formula; symmetry; functional; result
Ge6 Ni1 Y2; Amm2, no. 38; r2SCAN meta-GGA; "average volume of yttrium atoms by Bader partitioning 15.5 Å^3; average volume of nickel atoms by Bader partitioning 14.3 Å^3; average volume of germanium atoms by Bader partitioning 21.2 Å^3"
TaNbPt; Fmm2; r2SCAN meta-GGA; "average volume of tantalum atoms by Bader partitioning 16.1 Å^3; average volume of niobium atoms by Bader partitioning 15.4 Å^3; average volume of platinum atoms by Bader partitioning 19.1 Å^3"
Ag1 Ba4; Fdd2, no. 43; r2SCAN meta-GGA; "average volume of barium atoms by Bader partitioning 59.3 Å^3; average volume of silver atoms by Bader partitioning 55.7 Å^3"
Li15 Si4; I4̄3d, no. 220; r2SCAN meta-GGA; "average volume of lithium atoms by Bader partitioning 4.0 Å^3; average volume of silicon atoms by Bader partitioning 59.9 Å^3"
LuF3; Pm-3m; r2SCAN meta-GGA; "average volume of lutetium atoms by Bader partitioning 12.0 Å^3; average volume of fluorine atoms by Bader partitioning 17.9 Å^3"
P1 V2 Zr1; Cmcm, no. 63; r2SCAN meta-GGA; "average volume of zirconium atoms by Bader partitioning 15.3 Å^3; average volume of vanadium atoms by Bader partitioning 13.5 Å^3; average volume of phosphorus atoms by Bader partitioning 18.4 Å^3"
Li2Y2PaSe6; C2/m; r2SCAN+rVV10; "average volume of lithium atoms by Bader partitioning 4.1 Å^3; average volume of yttrium atoms by Bader partitioning 15.0 Å^3; average volume of protactinium atoms by Bader partitioning 20.9 Å^3; average volume of selenium atoms by Bader partitioning 36.5 Å^3"
ZnGa; Cmcm; r2SCAN meta-GGA; "average volume of zinc atoms by Bader partitioning 14.6 Å^3; average volume of gallium atoms by Bader partitioning 17.4 Å^3"
Hf3Pt12In; P4/mmm; r2SCAN meta-GGA; "average volume of hafnium atoms by Bader partitioning 11.3 Å^3; average volume of platinum atoms by Bader partitioning 17.5 Å^3; average volume of indium atoms by Bader partitioning 13.2 Å^3"
Rb8 Sb2 Se1; Immm, no. 71; r2SCAN+rVV10; "average volume of rubidium atoms by Bader partitioning 32.6 Å^3; average volume of antimony atoms by Bader partitioning 71.6 Å^3; average volume of selenium atoms by Bader partitioning 57.5 Å^3"
Ba3 O9 Rh2; R3̄c, no. 167; r2SCAN meta-GGA; "average volume of barium atoms by Bader partitioning 22.2 Å^3; average volume of rhodium atoms by Bader partitioning 9.7 Å^3; average volume of oxygen atoms by Bader partitioning 12.7 Å^3"
AgRhF5; C2/c; r2SCAN meta-GGA; "average volume of silver atoms by Bader partitioning 18.3 Å^3; average volume of rhodium atoms by Bader partitioning 11.1 Å^3; average volume of fluorine atoms by Bader partitioning 14.3 Å^3"
Ag1 P1 Rh1 Sr1; P4/nmm, no. 129; r2SCAN meta-GGA; "average volume of strontium atoms by Bader partitioning 19.8 Å^3; average volume of rhodium atoms by Bader partitioning 16.5 Å^3; average volume of silver atoms by Bader partitioning 27.3 Å^3; average volume of phosphorus atoms by Bader partitioning 21.9 Å^3"
Ag1 Br6 Cs1 Y1; C2, no. 5; r2SCAN+rVV10; "average volume of cesium atoms by Bader partitioning 40.2 Å^3; average volume of silver atoms by Bader partitioning 18.4 Å^3; average volume of yttrium atoms by Bader partitioning 14.9 Å^3; average volume of bromine atoms by Bader partitioning 40.4 Å^3"
CrVO4-type aluminum phosphate; -; r2SCAN meta-GGA; "average volume of aluminum atoms by Bader partitioning 3.3 Å^3; average volume of phosphorus atoms by Bader partitioning 2.7 Å^3; average volume of oxygen atoms by Bader partitioning 13.0 Å^3"
ordered Ta₀.₅Nb₀.₅Pd₂; Pmmm, no. 47; r2SCAN meta-GGA; "average volume of tantalum atoms by Bader partitioning 13.7 Å^3; average volume of niobium atoms by Bader partitioning 13.5 Å^3; average volume of palladium atoms by Bader partitioning 16.5 Å^3"